{"formula": "β-gallium mononitride", "xc": "PBE", "unit cell volume [Å³]": 95.26, "number of formula units Z": 4}
{"formula": "orthorhombic HfO8TiZr2", "sg": "C222", "xc": "PET-OMAD-S (machine-learned potential)", "unit cell volume [Å³]": 320.5, "number of formula units Z": 2}
{"formula": "tetragonal Cu3S4Si", "sg": "I-42m", "xc": "r2SCAN", "unit cell volume (16 atoms) [Å³]": 278.7}
{"formula": "orthorhombic NbW3", "sg": "Cmmm", "xc": "r2SCAN", "unit cell volume (8 atoms) [Å³]": 131.0, "volume per atom [Å³]": 16.37}
{"formula": "triclinic AgBCu5Ge5O18", "sg": "P1", "xc": "r2SCAN+U", "unit cell volume (30 atoms) [Å³]": 490.8, "volume per atom [Å³]": 16.36}
{"formula": "orthorhombic MgN2Th", "sg": "Pmmn", "xc": "PBEsol", "unit cell volume [Å³]": 123.6, "number of atoms in the cell": 8, "volume per atom [Å³]": 15.45}
{"formula": "monoclinic Ba2BiO6Sb", "xc": "MACE-MPA-0 (machine-learned potential)", "unit cell volume (Z = 2) [Å³]": 326.3, "volume per atom [Å³]": 16.31}
{"formula": "trigonal BiCl6KMn", "sg": "P312", "xc": "r2SCAN", "unit cell volume [Å³]": 273.6, "number of atoms in the cell": 9}
{"formula": "bcc thorium", "xc": "PBEsol", "unit cell volume (2 atoms) [Å³]": 61.22}
{"formula": "SiO2", "sg": "P6222", "xc": "LDA", "unit cell volume [Å³]": 122.6, "number of formula units Z": 3}
{"formula": "trigonal Li2O4RhSc", "sg": "P-3m1", "xc": "PET-OMAD-S+D3(BJ) (machine-learned potential)", "unit cell volume (8 atoms) [Å³]": 93.73, "volume per atom [Å³]": 11.72}
{"formula": "orthorhombic AgCu3Ga8V2Zr2", "sg": "Fmm2", "xc": "MACE-MPA-0 (machine-learned potential)", "unit cell volume (64 atoms) [Å³]": 1033, "volume per atom [Å³]": 16.15}
{"formula": "NiAgGa4", "sg": "P4/mmm", "xc": "PBEsol", "unit cell volume (6 atoms) [Å³]": 99.70}
{"formula": "orthorhombic Ge3Li2Sm2", "sg": "Cmcm", "xc": "r2SCAN", "unit cell volume (Z = 4) [Å³]": 557.2, "volume per atom [Å³]": 19.90}
{"formula": "orthorhombic CrP2Ru", "sg": "Pmc2_1", "xc": "r2SCAN", "unit cell volume [Å³]": 101.2, "number of formula units Z": 2}
{"formula": "monoclinic As3LiO8", "sg": "C2/c", "xc": "r2SCAN+rVV10", "unit cell volume (48 atoms) [Å³]": 431.0}
{"formula": "tetragonal Al2FeLaO6", "sg": "P4/mmm", "xc": "PBEsol", "remark": "not the ground state", "unit cell volume (10 atoms) [Å³]": 100.9, "volume per atom [Å³]": 10.09}
{"formula": "orthorhombic SSe3TeZn5", "sg": "Imm2", "xc": "Stillinger-Weber (force field)", "unit cell volume [Å³]": 469.0, "number of formula units Z": 2}
{"formula": "trigonal Mg4Nb2O9", "sg": "P-3c1", "xc": "BLYP", "unit cell volume (Z = 2) [Å³]": 339.3}
{"formula": "orthorhombic In7Pb5", "sg": "Pmm2", "xc": "PBEsol", "unit cell volume (Z = 1) [Å³]": 331.9}
{"formula": "Nb", "sg": "Im-3m", "xc": "r2SCAN", "unit cell volume (2 atoms) [Å³]": 36.00}
{"formula": "triclinic AuI6Rb", "sg": "P-1", "xc": "r2SCAN+rVV10", "unit cell volume (8 atoms) [Å³]": 327.1}
{"formula": "rock-salt ZnO", "sg": "Fm-3m", "xc": "LDA", "unit cell volume (Z = 4) [Å³]": 74.92}
{"formula": "rhombohedral InNaS2", "sg": "R-3m", "xc": "HSE06+D3", "unit cell volume (hexagonal axes, Z = 3) [Å³]": 237.8, "volume per atom [Å³]": 19.82}